{"formula": "Pt3Ni2Ca", "sg": "P6/mmm, no. 191", "xc": "DFT-r2SCAN", "largest local moment [μB]": 0.50, "magnetic polarization J [T]": 0.00, "magnitude of the spin polarization at the Fermi level [%]": 0.0, "energy gain of the FM state over the most stable alternative spin configuration [meV per magnetic atom]": -13}